Simulation summary

When cubic C(100) covered by NiO(100) is calculated with r2SCAN+rVV10, the d_min (film–substrate) is 1.43 Å. We ran r2SCAN+rVV10 on ZnF2(100) covered by Co2FeAl(110) and found that its d_min (film–substrate) is 1.81 Å and its interface dipole potential is -1.52 eV. We ran r2SCAN+rVV10 on Fm-3m InTe(110) on P42/nmc ZrO2(100) and found that its d_min (film–substrate) is 2.30 Å and its interface dipole potential is 1.35 eV. We ran r2SCAN+rVV10 on LaInO3(100) covered by NiAl(110) and found that its d_min (film–substrate) is 1.91 Å and its interface dipole potential is 1.14 eV. We ran r2SCAN+rVV10 on zinc-blende BN(110) covered by PrH2(110) and found that its d_min (film–substrate) is 2.59 Å and its interface dipole potential is -2.27 eV. We ran r2SCAN+rVV10 on SrTiO3(110) covered by Hf5Si3(10-10) and found that its d_min (film–substrate) is 2.07 Å and its interface dipole potential is -0.19 eV. We ran r2SCAN+rVV10 on Cu2CdSnTe4(001) covered by Pd(100) and found that its d_min (film–substrate) is 2.54 Å and its interface dipole potential is 0.46 eV. We ran r2SCAN+rVV10 on rhombohedral MoS2(0001) covered by MoP(0001) and found that its d_min (film–substrate) is 2.43 Å and its interface dipole potential is -0.59 eV. We ran r2SCAN+rVV10 on Cu3NbSe4(100) covered by MgO(100) and found that its d_min (film–substrate) is 1.91 Å. We ran r2SCAN+rVV10 on IrF3(01-12) covered by trigonal SiO2(10-10) and found that its d_min (film–substrate) is 1.65 Å. When Li3TaO4(001) covered by Mo(110) is calculated with r2SCAN+rVV10, the d_min (film–substrate) is 2.21 Å and the interface dipole potential is 1.44 eV. We ran r2SCAN+rVV10 on AlGa3N4(010) [wurtzite (11-20)] covered by TaB2(0001) and found that its d_min (film–substrate) is 2.11 Å and its interface dipole potential is 1.08 eV. When Cmcm Y3Ge4(001) on Fd-3m Ge(111) is calculated with r2SCAN+rVV10, the d_min (film–substrate) is 2.56 Å and the interface dipole potential is -1.71 eV. When SrO(100) covered by Al(100) is calculated with r2SCAN+rVV10, the d_min (film–substrate) is 1.80 Å and the interface dipole potential is 2.91 eV. When SrTiO3(100) covered by LaCuO3(01-12), fit 3 is calculated with r2SCAN+rVV10, the d_min (film–substrate) is 1.89 Å and the interface dipole potential is -1.66 eV. When AgGaTe2(110) covered by TaSb2(20-1) is calculated with r2SCAN+rVV10, the d_min (film–substrate) is 2.75 Å and the interface dipole potential is 0.13 eV.